Simulation summary

1. Pd3SbAs in C2/m: r2SCAN elastic constant (C11) 123 GPa, elastic constant (C12) 83.7 GPa, elastic constant (C13) 85.6 GPa, elastic constant (C22) 189 GPa, elastic constant (C23) 96.9 GPa, elastic constant (C33) 182 GPa
2. platinum gallium fluoride (PtGaF6) in P-1: r2SCAN elastic constant (C44) 50.1 GPa, elastic constant (C55) 56.4 GPa, elastic constant (C66) 33.0 GPa, elastic constant (C14) 24.3 GPa, elastic constant (C15) -11.3 GPa, elastic constant (C16) 4.3 GPa
3. bismuth nickel titanium oxide (Bi2NiTiO6) in R3: r²SCAN+U elastic constant (C15) -2.7 GPa
4. edgarbaileyite (Hg6Si2O7): r2SCAN elastic constant (C11) 325 GPa, elastic constant (C12) 57.1 GPa, elastic constant (C13) 82.9 GPa, elastic constant (C22) 53.1 GPa, elastic constant (C23) 45.6 GPa, elastic constant (C33) 68.1 GPa
5. rhombohedral phosphorus: r²SCAN+rVV10 elastic constant (C11) 204 GPa, elastic constant (C12) 64.6 GPa, elastic constant (C13) 23.0 GPa, elastic constant (C33) 73.2 GPa, elastic constant (C44) 103 GPa, elastic constant (C14) -37.9 GPa
6. barium iridium silicide (BaIr2Si9) in C2/c: r2SCAN elastic constant (C44) 78.6 GPa, elastic constant (C55) 92.7 GPa, elastic constant (C66) 81.7 GPa, elastic constant (C15) 1.7 GPa, elastic constant (C25) -2.4 GPa, elastic constant (C35) -2.5 GPa
7. cobalt iron fluoride (CoFeF4) in P21/c: r²SCAN+U elastic constant (C46) -23.9 GPa
8. Sc3Hf intermetallic in Pmm2: r2SCAN elastic constant (C44) 40.2 GPa, elastic constant (C55) 40.7 GPa, elastic constant (C66) 36.1 GPa
9. AgAu5Ge in P4/mmm: r2SCAN elastic constant (C11) 145 GPa, elastic constant (C12) 103 GPa, elastic constant (C13) 114 GPa, elastic constant (C33) 154 GPa, elastic constant (C44) 25.6 GPa, elastic constant (C66) 10.6 GPa
10. Ag2HgGeTe4 in I-4: r²SCAN+rVV10 elastic constant (C16) -0.1 GPa
11. iron niobium telluride (Fe2NbTe3) in P21/m: r²SCAN+rVV10 elastic constant (C11) 38.8 GPa, elastic constant (C12) 14.2 GPa, elastic constant (C13) 20.4 GPa, elastic constant (C22) 78.5 GPa, elastic constant (C23) 19.5 GPa, elastic constant (C33) 80.8 GPa
12. Rb2(H3PO4)(SeO4) in Pc: r2SCAN elastic constant (C44) 5.6 GPa, elastic constant (C55) 6.6 GPa, elastic constant (C66) 10.3 GPa, elastic constant (C15) 0.9 GPa, elastic constant (C25) -3.1 GPa, elastic constant (C35) 4.0 GPa
13. PtCu2Au2 in Cmmm: r2SCAN (remark: elastically unstable) elastic constant (C44) -25.2 GPa, elastic constant (C55) 36.2 GPa, elastic constant (C66) 62.1 GPa
14. Pt2GaGe in P21/m: r2SCAN elastic constant (C11) 279 GPa, elastic constant (C12) 149 GPa, elastic constant (C13) 133 GPa, elastic constant (C22) 176 GPa, elastic constant (C23) 105 GPa, elastic constant (C33) 193 GPa
15. LaCoGa2 intermetallic in Cmmm: r2SCAN elastic constant (C11) 155 GPa, elastic constant (C12) 51.3 GPa, elastic constant (C13) 41.4 GPa, elastic constant (C22) 160 GPa, elastic constant (C23) 63.1 GPa, elastic constant (C33) 135 GPa
16. C12H9ClMnN8 in P-1: r²SCAN+rVV10 elastic constant (C44) 6.4 GPa, elastic constant (C55) 4.4 GPa, elastic constant (C66) 6.0 GPa, elastic constant (C14) 1.2 GPa, elastic constant (C15) -0.1 GPa, elastic constant (C16) -1.8 GPa